compound & space group & case & functional & result \\
\hline
RhPdPtCu & P4mm & - & r2SCAN meta-GGA & product of resistivity and electron mean free path along the least favourable axis 12.3 ×10⁻¹⁶ Ω m²; current spin polarization 26 % \\
baddeleyite-type HfO2 & - & Hf-site Ca next to Hf-site Sr (Ca_Hf–Sr_Hf) & HSE06 hybrid DFT & magnetic moment (q = -4) 0 Bohr magnetons \\